Computed values

We ran r2SCAN+D3(BJ) on a 2D slab of orthorhombic SiP2 (space group Pnma, no. 62) (2 layers thick) and found that its energy of cleavage is 0.4 J m⁻².

We ran r2SCAN+D3(BJ) on a 2D slab of monoclinic BaSbSe2F (space group P21/c, no. 14) (1 layer thick) and found that its energy of cleavage is 0.3 J m⁻².

We ran HSE06+D3 on a 2D slab of monoclinic ZnPSeS2 (space group C2/m, no. 12) (2 layers thick) and found that its energy of cleavage is 0.2 J m⁻².

We ran PET-MAD-S 1.6+D3(BJ) (machine-learned potential) on a 2D slab of triclinic BaV2F12 (space group P1, no. 1) (1 layer thick) and found that its energy of cleavage is 0.2 J m⁻².

When a 2D slab of monoclinic Mo3S3SeTe2 (space group Cm, no. 8) (1 layer thick) is calculated with PET-MAD-S 1.6+D3(BJ) (machine-learned potential), the energy of cleavage is 0.4 J m⁻².